{"formula": "Al17O24(AsO4)", "sg": "R3", "xc": "r2SCAN", "magnetic moment [μB per formula unit]": 0.00}
{"formula": "NbIr2", "sg": "P4/mcc", "xc": "r2SCAN+rVV10", "magnetic moment [μB/formula unit]": 0.00}
{"formula": "Ca2TiRuO6", "sg": "P4/mmm", "xc": "PBEsol", "remark": "doubtful; another spin order may be lower", "total magnetic moment [μB per formula unit]": 0.72}
{"formula": "ZrMoO4", "sg": "C2/m", "xc": "r2SCAN+U", "total magnetic moment per formula unit [μB]": 0.00}
{"formula": "TlNp(SO4)2", "sg": "C2/m", "xc": "r2SCAN", "net moment per formula unit [μB]": 4.00}
{"formula": "Mn3Pd6Pb", "sg": "C2/m", "xc": "r2SCAN", "total spin moment [μB per formula unit]": 0.02}
{"formula": "NaYS2 (sodium yttrium sulfide)", "sg": "R-3m", "xc": "HSE06", "magnetic moment [μB per formula unit]": 0.00}
{"formula": "HfTa2C3", "sg": "P-3m1", "xc": "r2SCAN", "magnetic moment [μB per formula unit]": 0.00}
{"formula": "Ca2HfWO6", "sg": "P21/c", "xc": "r2SCAN+U", "net magnetic moment per f.u. [Bohr magnetons]": 0.00}
{"formula": "ZrTa2N4", "sg": "Cmcm", "xc": "r2SCAN", "total magnetic moment [μB per formula unit]": 0.00}
{"formula": "Zr2FeN", "sg": "P21/m", "xc": "r2SCAN", "remark": "the magnetic order is undecided", "magnetic moment [μB per formula unit]": 1.9}
{"formula": "PdIn", "sg": "Pm-3m", "xc": "r2SCAN", "net magnetic moment [μB/formula unit]": 0.00}
{"formula": "rock-salt erbium monosulfide", "xc": "r2SCAN", "remark": "4f moments left out", "total spin moment [μB/formula unit]": 0.00}
{"formula": "Sr4LaAsSe4", "sg": "P42/m", "xc": "r2SCAN+rVV10", "net moment per formula unit [μB]": 0.00}
{"formula": "Pt4Se3Cl2", "sg": "I-4m2", "xc": "r2SCAN+rVV10", "total magnetic moment [μB/formula unit]": 0.00}
{"formula": "Sr2MnTcO6", "sg": "Fm-3m", "xc": "r2SCAN", "net magnetic moment [μB/formula unit]": 0.12}